Simulation summary

formula  symmetry  functional  result
tetragonal Pd₉Ga₂Bi  P4/mmm, No. 123  r2SCAN  plasma energy 3.05 eV; rms band velocity at the Fermi level 2.76 ×10⁵ m/s; product of electrical resistivity ρ and carrier mean free path λ 17.1 ×10⁻¹⁶ Ω m²; plasma frequency along the direction where it is lowest 2.97 eV; ħω_p (max) 3.09 eV; ρλ product along the best axis 16.3 ×10⁻¹⁶ Ω m²
tetragonal HfZr₂NbO  P4/mmm, No. 123  r2SCAN  plasma energy 4.61 eV; rms band velocity at the Fermi level 5.16 ×10⁵ m/s; product of electrical resistivity ρ and carrier mean free path λ 12.5 ×10⁻¹⁶ Ω m²; plasma frequency along the direction where it is lowest 4.54 eV; ħω_p (max) 4.75 eV; ρλ product along the best axis 12.1 ×10⁻¹⁶ Ω m²
rhombohedral Pt₃RhSe₈  R3̄m, No. 166  r²SCAN+rVV10  plasma energy 2.22 eV; rms band velocity at the Fermi level 3.56 ×10⁵ m/s; product of electrical resistivity ρ and carrier mean free path λ 39.1 ×10⁻¹⁶ Ω m²; plasma frequency along the direction where it is lowest 1.51 eV; ħω_p (max) 2.50 eV; ρλ product along the best axis 31.5 ×10⁻¹⁶ Ω m²
YNi2In3  Cmcm  r2SCAN  plasma energy 3.74 eV; rms band velocity at the Fermi level 4.40 ×10⁵ m/s; product of electrical resistivity ρ and carrier mean free path λ 16.6 ×10⁻¹⁶ Ω m²; plasma frequency along the direction where it is lowest 3.42 eV; ħω_p (max) 4.17 eV; ρλ product along the best axis 14.1 ×10⁻¹⁶ Ω m²
sulphotsumoite (Bi₃Te₂S)  -  r²SCAN+rVV10  plasma energy 0.31 eV; rms band velocity at the Fermi level 2.74 ×10⁵ m/s; plasma frequency along the direction where it is lowest 0.08 eV; ħω_p (max) 0.37 eV
hexagonal SrMgSn  P6₃mc, No. 186  r2SCAN  plasma energy 0.81 eV; rms band velocity at the Fermi level 3.69 ×10⁵ m/s; product of electrical resistivity ρ and carrier mean free path λ 290 ×10⁻¹⁶ Ω m²; plasma frequency along the direction where it is lowest 0.80 eV; ħω_p (max) 0.83 eV; ρλ product along the best axis 279 ×10⁻¹⁶ Ω m²
tetragonal WPdPt₂  P4/mmm, No. 123  r2SCAN  plasma energy 6.91 eV; rms band velocity at the Fermi level 5.88 ×10⁵ m/s; product of electrical resistivity ρ and carrier mean free path λ 6.54 ×10⁻¹⁶ Ω m²; plasma frequency along the direction where it is lowest 5.25 eV; ħω_p (max) 7.60 eV; ρλ product along the best axis 5.48 ×10⁻¹⁶ Ω m²
YPd2Ga2  I4/mmm  r2SCAN  plasma energy 6.32 eV; rms band velocity at the Fermi level 7.12 ×10⁵ m/s; product of electrical resistivity ρ and carrier mean free path λ 9.24 ×10⁻¹⁶ Ω m²; plasma frequency along the direction where it is lowest 4.38 eV; ħω_p (max) 7.09 eV; ρλ product along the best axis 7.27 ×10⁻¹⁶ Ω m²